Simulation summary

AgPbScF₆ [P3̄1c, trigonal] by r²SCAN → ⟨V_Bader⟩(Ag) 20.9 Å3, ⟨V_Bader⟩(Pb) 22.8 Å3, ⟨V_Bader⟩(Sc) 8.1 Å3, ⟨V_Bader⟩(F) 16.2 Å3
C₂₂H₁₆F₆N₄O₈S₂U [P1̄, triclinic] by r2SCAN+rVV10 → ⟨V_Bader⟩(F) 15.5 Å3
NaBr₃ [Pnma, orthorhombic] by r2SCAN+rVV10 → ⟨V_Bader⟩(Na) 10.3 Å3, ⟨V_Bader⟩(Br) 36.8 Å3
Rb₂Cd₃Br₈ [C2/m, monoclinic] by r2SCAN+rVV10 → ⟨V_Bader⟩(Rb) 28.6 Å3, ⟨V_Bader⟩(Cd) 17.1 Å3, ⟨V_Bader⟩(Br) 38.8 Å3
Ba₂CaPt [Pnna, orthorhombic] by r²SCAN → ⟨V_Bader⟩(Ba) 43.1 Å3, ⟨V_Bader⟩(Ca) 40.9 Å3, ⟨V_Bader⟩(Pt) 54.0 Å3
CuSn(NH₃)₂(OH)₆ [P1̄, triclinic] by r2SCAN+U+rVV10 → ⟨V_Bader⟩(N) 13.9 Å3, ⟨V_Bader⟩(H) 2.4 Å3, ⟨V_Bader⟩(Cu) 10.5 Å3, ⟨V_Bader⟩(Sn) 9.9 Å3, ⟨V_Bader⟩(O) 14.9 Å3
Fe₂NiRh [Cmmm, orthorhombic] by r²SCAN → ⟨V_Bader⟩(Fe) 10.7 Å3, ⟨V_Bader⟩(Ni) 12.5 Å3, ⟨V_Bader⟩(Rh) 16.1 Å3
TlAc₂CoO₆ [P4mm, tetragonal] by r2SCAN+U → ⟨V_Bader⟩(Tl) 16.3 Å3, ⟨V_Bader⟩(Co) 8.7 Å3, ⟨V_Bader⟩(Ac) 22.8 Å3, ⟨V_Bader⟩(O) 13.9 Å3
CuAu₃ [Pm3̄m, cubic] by r²SCAN → ⟨V_Bader⟩(Cu) 11.4 Å3, ⟨V_Bader⟩(Au) 17.7 Å3
FePt₆Cu₅ [Immm, orthorhombic] by r²SCAN → ⟨V_Bader⟩(Fe) 9.4 Å3, ⟨V_Bader⟩(Pt) 17.1 Å3, ⟨V_Bader⟩(Cu) 10.1 Å3
Ba2SrTaO6 [P21/c] by r²SCAN → ⟨V_Bader⟩(Ba) 24.0 Å3, ⟨V_Bader⟩(Sr) 15.8 Å3, ⟨V_Bader⟩(Ta) 8.9 Å3, ⟨V_Bader⟩(O) 15.2 Å3
RbK₂LuV₂O₈ [P3̄m1, trigonal] by r²SCAN → ⟨V_Bader⟩(Rb) 26.1 Å3, ⟨V_Bader⟩(K) 18.7 Å3, ⟨V_Bader⟩(Lu) 11.8 Å3, ⟨V_Bader⟩(V) 7.5 Å3, ⟨V_Bader⟩(O) 17.2 Å3
Sc₃Zn₂Al₃ [Cmcm, orthorhombic] by r²SCAN → ⟨V_Bader⟩(Sc) 12.8 Å3, ⟨V_Bader⟩(Zn) 25.5 Å3, ⟨V_Bader⟩(Al) 20.0 Å3
CaPdP [Pmc21] by r²SCAN → ⟨V_Bader⟩(Ca) 13.5 Å3, ⟨V_Bader⟩(Pd) 22.7 Å3, ⟨V_Bader⟩(P) 23.3 Å3
Rb₂NaAl₃F₁₂ [P2₁/m, monoclinic] by r²SCAN → ⟨V_Bader⟩(Rb) 26.6 Å3, ⟨V_Bader⟩(Na) 7.9 Å3, ⟨V_Bader⟩(Al) 3.0 Å3, ⟨V_Bader⟩(F) 14.3 Å3
FeSbTe [P2₁/c, monoclinic] by r²SCAN → ⟨V_Bader⟩(Fe) 12.5 Å3, ⟨V_Bader⟩(Sb) 23.0 Å3, ⟨V_Bader⟩(Te) 25.9 Å3